First-principles data

| compound | space group | functional | result |
|---|---|---|---|
| NbWS | P4/nmm, no. 129 | DFT (r2SCAN) | magnetic moment 0.00 μB/formula unit |
| MnRh4CuIn2 | P4/mmm, no. 123 | DFT (r2SCAN) | magnetic moment per formula unit 0.00 μB |
| Sn2(BF4)IF2 | P1, no. 1 | r2SCAN+rVV10 | net moment 0.00 μB/formula unit |
| Tl2HfCl6 | Fm-3m, no. 225 | DFT (r2SCAN) | net magnetic moment 0.00 μB per formula unit |
| BaSbS | P4/nmm, no. 129 | DFT (r2SCAN) | magnetic moment 0.00 μB per formula unit |
| HfAg3 | P4/nmm | DFT (r2SCAN) | total magnetic moment per formula unit 0.00 μB |
| Ba2CeMnO5 | Pnma, no. 62 | hybrid DFT (HSE06) | net moment 0.00 μB/formula unit |
| AlOF | Pmmn, no. 59 | DFT (r2SCAN) | net moment per formula unit 0.00 μB |